1. Ce (space group Cmcm, no. 63): r²SCAN states at the Fermi level 2.09 per eV per atom